Computed values

Lu₃In₃Te₅Se (Cm) / PET-OMAD-S (machine-learned potential) / cell volume (Z = 2): 722.5 Å³
YScSi₂ (Amm2) / r²SCAN+SOC / cell volume (Z = 2): 159.9 Å³
BaMn₄O₈ (R-3m) / WC / cell volume (hexagonal axes, 39 atoms): 515.0 Å³
HfSnGeS6 (P312) / r²SCAN+rVV10 / cell volume: 200.6 Å³ / number of atoms in the cell: 9
SnS2 (P63/mmc) / PBE+D3(BJ) / cell volume: 132.8 Å³ / number of atoms in the cell: 6 / volume per atom: 22.13 Å³
OsRu₃Se₈ (R-3) / r2SCAN / cell volume (hexagonal axes, Z = 3): 639.6 Å³
BaGeN (C2/m) / r2SCAN / cell volume (12 atoms): 279.5 Å³
MgAl3 (P3m1) / r2SCAN / cell volume (Z = 3): 215.4 Å³
InAl₄PAs₄ (Imm2) / r2SCAN / cell volume: 467.3 Å³ / number of formula units Z: 2
GeBiO₂I (I4mm) / r2SCAN / cell volume: 207.1 Å³ / number of atoms in the cell: 10
WMo7 (P2/m) / PET-OMat-S (machine-learned potential) / cell volume: 126.7 Å³ / number of atoms in the cell: 8
austenite (iron) / r2SCAN / cell volume (4 atoms): 48.56 Å³